First-principles data

[r2SCAN] SrScAsH2 [Cmcm]: energy above hull = 0.0 meV/atom, cohesive energy = 3.76 eV/atom, states at Fermi level = 0.005 per eV per atom, unenhanced Sommerfeld coefficient = 0.055 mJ/(mol K²), density = 4.08 g/cm³
[r2SCAN] Ba2Pt3CuGe4 [P-4m2]: energy above hull = 55 meV/atom, cohesive energy = 4.74 eV/atom, states at Fermi level = 0.51 per eV per atom, unenhanced Sommerfeld coefficient = 11.9 mJ/(mol K²), density = 9.74 g/cm³, formation energy with spin-orbit coupling = -0.677 eV/atom
[r2SCAN] Pd6SnSb [P4/mmm]: energy above hull = 31 meV/atom, cohesive energy = 4.23 eV/atom, states at Fermi level = 0.45 per eV per atom, unenhanced Sommerfeld coefficient = 8.56 mJ/(mol K²), density = 11.32 g/cm³, formation energy with spin-orbit coupling = -0.426 eV/atom
[r2SCAN+rVV10] Hg5SeS4 [P3m1]: energy above hull = 45 meV/atom, cohesive energy = 2.07 eV/atom, states at Fermi level = 0.009 per eV per atom, unenhanced Sommerfeld coefficient = 0.2 mJ/(mol K²), density = 7.65 g/cm³, formation energy with spin-orbit coupling = -0.211 eV/atom
[r2SCAN] Bi6AsO12 [R-3]: energy above hull = 111 meV/atom, cohesive energy = 3.87 eV/atom, states at Fermi level = 0.48 per eV per atom, unenhanced Sommerfeld coefficient = 21.5 mJ/(mol K²), density = 9.04 g/cm³, formation energy with spin-orbit coupling = -1.052 eV/atom
[r2SCAN] Co3Al2Si [P4/mmm]: energy above hull = 10 meV/atom, cohesive energy = 4.86 eV/atom, states at Fermi level = 0.34 per eV per atom, unenhanced Sommerfeld coefficient = 4.80 mJ/(mol K²), density = 6.50 g/cm³
[r2SCAN] La4Pt9Al24 [P-1]: energy above hull = 0.0 meV/atom, cohesive energy = 5.10 eV/atom, states at Fermi level = 0.20 per eV per atom, unenhanced Sommerfeld coefficient = 17.4 mJ/(mol K²), density = 7.53 g/cm³, formation energy with spin-orbit coupling = -0.965 eV/atom
[r2SCAN] DyTi2Ga4 [I4/mmm]: energy above hull = 20 meV/atom, states at Fermi level = 0.51 per eV per atom, unenhanced Sommerfeld coefficient = 8.40 mJ/(mol K²), density = 7.24 g/cm³, net moment without 4f moments = 0.00 μB per formula unit